First-principles data

We ran r2SCAN on BGaP<sub>2</sub> (R3m, rhombohedral) and found that its cell volume (hexagonal axes) is 192.6 Å³, its number of formula units Z is 3 and its volume per atom is 16.05 Å³.